Calculated properties

amorphous AlSiHfOxNy (Al:Si:Hf = 49:28:23, O:N = 57:43); r2SCAN with HSE06's shift (remark: a learned potential made the glass); calculated Tauc gap 4.41 eV; refractive index at 633 nm 1.987
amorphous Si81Sr19 oxynitride with 57% N; r2SCAN with HSE06's shift (remark: a learned potential made the glass); calculated Tauc gap 5.004 eV; refractive index at 633 nm 1.811
amorphous Hf0.66Al0.19Ti0.15O1.905; r2SCAN with HSE06's shift (remark: a learned potential made the glass); calculated Tauc gap 4.345 eV; refractive index at 633 nm 2.078
amorphous La0.46Hf0.4Sc0.14O1.7; r2SCAN with HSE06's shift (remark: a learned potential made the glass); calculated Tauc gap 5.393 eV; refractive index at 633 nm 2.060
amorphous Hf0.62Al0.23Si0.15O1.885; r2SCAN with HSE06's shift (remark: a learned potential made the glass); calculated Tauc gap 5.709 eV; refractive index at 633 nm 1.939
amorphous Ge12Sb11Ga5Te72; r2SCAN with HSE06's shift (remark: a learned potential made the glass; this method failed a lab check: Tauc gap, between like materials); calculated Tauc gap 0.589 eV
amorphous HfSrZrOxNy (Hf:Sr:Zr = 69:20:11, O:N = 83:17); r2SCAN with HSE06's shift (remark: a learned potential made the glass); calculated Tauc gap 3.909 eV; refractive index at 633 nm 2.145